1. Bi2 O3 (P21/c), T/K = 300: r2SCAN meta-GGA ω at 50% κ_ph accumulation 24 cm⁻¹, ω at 90% κ_ph accumulation 221 cm⁻¹
2. Cs1 Ge1 Rb1 S3 (C2/m): r2SCAN with spin–orbit coupling spin splitting of the valence band 0.00 meV, VB spin-splitting coefficient α 0.00 eV Å, CB spin splitting 0.00 meV, conduction band spin splitting parameter α_c 0.00 eV Å